DFT results

- CsNb4Br11 (Pmma), oxygen substituting for bromine, 4j site at (0.09, 0.5, 0.22): r2SCAN+rVV10 with HSE06 band edges reorganization energy for hole capture by the q = -1 defect 0.31 eV, mean phonon energy E_ph for capture of a hole by the -1 charge state 24 meV, lower bound on the Huang–Rhys factor S for hole capture in charge state -1 12.8